Calculated properties

With r2SCAN meta-GGA, we obtain for half-Heusler TiFeSb a Ti 3d PDOS per atom integrated over occupied states of 2.9, a DOS-weighted average of E − EF over occupied Ti 3d states of -1.70 eV, a Fe 3d PDOS per atom integrated over occupied states of 6.9, a DOS-weighted average of E − EF over occupied Fe 3d states of -2.26 eV, a Sb 5s PDOS per atom integrated over occupied states of 1.6 and a DOS-weighted average of E − EF over occupied Sb 5s states of -10.35 eV.

With r2SCAN meta-GGA, we obtain for Ti3Nb2Al3 (space group Immm) a Ti 3d PDOS per atom integrated over occupied states of 2.9, a DOS-weighted average of E − EF over occupied Ti 3d states of -1.52 eV, a Nb 4d PDOS per atom integrated over occupied states of 4.3, a DOS-weighted average of E − EF over occupied Nb 4d states of -1.94 eV, an Al 3p PDOS per atom integrated over occupied states of 2.4 and a DOS-weighted average of E − EF over occupied Al 3p states of -2.87 eV.

Calculations on C₁₈H₁₄ClNO₃ (space group P2₁) with r²SCAN+rVV10 yield a C 2p PDOS per atom integrated over occupied states of 2.7, a normalized first moment of the occupied C 2p projected density of states about the VBM of -4.93 eV, a H 1s PDOS per atom integrated over occupied states of 0.7, a normalized first moment of the occupied H 1s projected density of states about the VBM of -5.51 eV, an O 2p PDOS per atom integrated over occupied states of 4.5 and a normalized first moment of the occupied O 2p projected density of states about the VBM of -3.91 eV.

With r2SCAN meta-GGA, we obtain for Ag3GeF9 (space group C2/c) an Ag 4d PDOS per atom integrated over occupied states of 9.5, a normalized first moment of the occupied Ag 4d projected density of states about the VBM of -2.05 eV, a Ge 4s PDOS per atom integrated over occupied states of 0.5, a normalized first moment of the occupied Ge 4s projected density of states about the VBM of -9.15 eV, a Ge 4p PDOS per atom integrated over occupied states of 0.7 and a normalized first moment of the occupied Ge 4p projected density of states about the VBM of -6.35 eV.

Calculations on Mo4MnSi3 (space group I4/mcm) with r2SCAN meta-GGA yield a Mo 4d PDOS per atom integrated over occupied states of 5.4, a DOS-weighted average of E − EF over occupied Mo 4d states of -2.99 eV, a Mn 3d PDOS per atom integrated over occupied states of 5.8, a DOS-weighted average of E − EF over occupied Mn 3d states of -2.46 eV, a Si 3p PDOS per atom integrated over occupied states of 2.8 and a DOS-weighted average of E − EF over occupied Si 3p states of -4.43 eV.

With r²SCAN+rVV10, we obtain for BaBiCuSe3 (space group P21/m) a Ba 5p PDOS per atom integrated over occupied states of 6.0, a normalized first moment of the occupied Ba 5p projected density of states about the VBM of -13.45 eV, a Bi 6s PDOS per atom integrated over occupied states of 2.0, a normalized first moment of the occupied Bi 6s projected density of states about the VBM of -10.87 eV, a Bi 6p PDOS per atom integrated over occupied states of 2.2 and a Cu 3d PDOS per atom integrated over occupied states of 9.8.

With r²SCAN+U, we obtain for Sr₂CePuO₆ (space group P2₁/c) a Pu 5f PDOS per atom integrated over occupied states of 4.8, a normalized first moment of the occupied Pu 5f projected density of states about the VBM of -1.24 eV, an O 2p PDOS per atom integrated over occupied states of 4.9 and a normalized first moment of the occupied O 2p projected density of states about the VBM of -2.52 eV.

With r2SCAN meta-GGA, we obtain for W₃TeO₁₂ (space group P1) an O 2p PDOS per atom integrated over occupied states of 4.9 and a normalized first moment of the occupied O 2p projected density of states about the VBM of -2.55 eV.

Calculations on Rb₃U₄O₁₂ (space group R3̄m) with r²SCAN+U yield a Rb 4p PDOS per atom integrated over occupied states of 5.9, a normalized first moment of the occupied Rb 4p projected density of states about the VBM of -9.50 eV, a U 6d PDOS per atom integrated over occupied states of 1.6, a normalized first moment of the occupied U 6d projected density of states about the VBM of -3.62 eV, a U 5f PDOS per atom integrated over occupied states of 2.5 and a normalized first moment of the occupied U 5f projected density of states about the VBM of -1.74 eV.

Calculations on double perovskite Ba₂LuReO₆ with r2SCAN meta-GGA yield a Ba 5p PDOS per atom integrated over occupied states of 5.9, a DOS-weighted average of E − EF over occupied Ba 5p states of -13.05 eV, a Lu 5d PDOS per atom integrated over occupied states of 1.3, a DOS-weighted average of E − EF over occupied Lu 5d states of -4.78 eV, a Lu 4f PDOS per atom integrated over occupied states of 14 and a DOS-weighted average of E − EF over occupied Lu 4f states of -3.83 eV.

With r2SCAN meta-GGA, we obtain for Sr2Ni4GeP3 (space group P4mm) a Ni 3d PDOS per atom integrated over occupied states of 8.9, a DOS-weighted average of E − EF over occupied Ni 3d states of -2.38 eV, a Ge 4s PDOS per atom integrated over occupied states of 1.6, a DOS-weighted average of E − EF over occupied Ge 4s states of -9.12 eV, a Ge 4p PDOS per atom integrated over occupied states of 3.2 and a DOS-weighted average of E − EF over occupied Ge 4p states of -3.30 eV.

Calculations on Ta₄Mn₅Al (space group P4/mmm) with r2SCAN meta-GGA yield a Ta 5d PDOS per atom integrated over occupied states of 4.0, a DOS-weighted average of E − EF over occupied Ta 5d states of -2.86 eV, a Mn 3d PDOS per atom integrated over occupied states of 5.9, a DOS-weighted average of E − EF over occupied Mn 3d states of -2.34 eV, an Al 3p PDOS per atom integrated over occupied states of 2.7 and a DOS-weighted average of E − EF over occupied Al 3p states of -3.58 eV.